Calculated properties

crystal & space group & functional & result \\
\hline
ordered Hf1.5Zr0.5Rh & P4/mmm & r²SCAN & states at the Fermi level per eV per atom of its element (Hf 5d) 0.69; states at the Fermi level per eV per atom of its element (Zr 4d) 0.65; states at the Fermi level per eV per atom of its element (Rh 4d) 0.39 \\
MgAu2Ga3 & Immm & r²SCAN & states at the Fermi level per eV per atom of its element (Au 5d) 0.067; states at the Fermi level per eV per atom of its element (Ga 4s) 0.066; states at the Fermi level per eV per atom of its element (Ga 4p) 0.30 \\
CsTl2NpI8 & P-1 & r2SCAN+U & states at the Fermi level per eV per atom of its element (Tl 6s) 0.001; states at the Fermi level per eV per atom of its element (Tl 6p) 0.004; states at the Fermi level per eV per atom of its element (Np 6d) 0.001; states at the Fermi level per eV per atom of its element (Np 5f) 0.084; states at the Fermi level per eV per atom of its element (I 5p) 0.062 \\
Sc5In2Si2 & Cmce & r²SCAN & states at the Fermi level per eV per atom of its element (Sc 3d) 1.12; states at the Fermi level per eV per atom of its element (In 5s) 0.043; states at the Fermi level per eV per atom of its element (In 5p) 0.59; states at the Fermi level per eV per atom of its element (Si 3p) 0.12 \\
CaPd4Ag2 & I4/mmm & r²SCAN & states at the Fermi level per eV per atom of its element (Ca 3d) 0.13; states at the Fermi level per eV per atom of its element (Pd 4d) 0.25; states at the Fermi level per eV per atom of its element (Ag 4d) 0.050 \\
SrY2S3 & Immm & r²SCAN & states at the Fermi level per eV per atom of its element (Sr 4d) 0.29; states at the Fermi level per eV per atom of its element (Y 4d) 0.74; states at the Fermi level per eV per atom of its element (S 3p) 0.061 \\
Zr3CoAl3Sn2 & P-62m & r²SCAN & states at the Fermi level per eV per atom of its element (Zr 4d) 0.67; states at the Fermi level per eV per atom of its element (Co 3d) 0.40; states at the Fermi level per eV per atom of its element (Al 3p) 0.10; states at the Fermi level per eV per atom of its element (Sn 5s) 0.006; states at the Fermi level per eV per atom of its element (Sn 5p) 0.075 \\
YbPd & Pnma & r²SCAN & states at the Fermi level per eV per atom of its element (Yb 5d) 0.30; states at the Fermi level per eV per atom of its element (Yb 4f) 3.64; states at the Fermi level per eV per atom of its element (Pd 4d) 0.11 \\
BaRu2Sb2 & I4/mmm & r2SCAN+rVV10 & states at the Fermi level per eV per atom of its element (Ba 5d) 0.16; states at the Fermi level per eV per atom of its element (Ru 4d) 0.40; states at the Fermi level per eV per atom of its element (Sb 5s) 0.040; states at the Fermi level per eV per atom of its element (Sb 5p) 0.22 \\
Sm3Ir4Sn13 & Pm-3n & r²SCAN & states at the Fermi level per eV per atom of its element (Sm 5d) 0.41; states at the Fermi level per eV per atom of its element (Ir 5d) 0.21; states at the Fermi level per eV per atom of its element (Sn 5s) 0.045; states at the Fermi level per eV per atom of its element (Sn 5p) 0.27 \\
CrFe2GaN & C2/m & r²SCAN & states at the Fermi level per eV per atom of its element (Cr 3d) 0.56; states at the Fermi level per eV per atom of its element (Fe 3d) 0.56; states at the Fermi level per eV per atom of its element (Ga 4s) 0.023; states at the Fermi level per eV per atom of its element (Ga 4p) 0.17; states at the Fermi level per eV per atom of its element (N 2p) 0.079 \\
TaNiAl & Imma & r²SCAN & states at the Fermi level per eV per atom of its element (Ta 5d) 1.01; states at the Fermi level per eV per atom of its element (Ni 3d) 0.57; states at the Fermi level per eV per atom of its element (Al 3p) 0.16 \\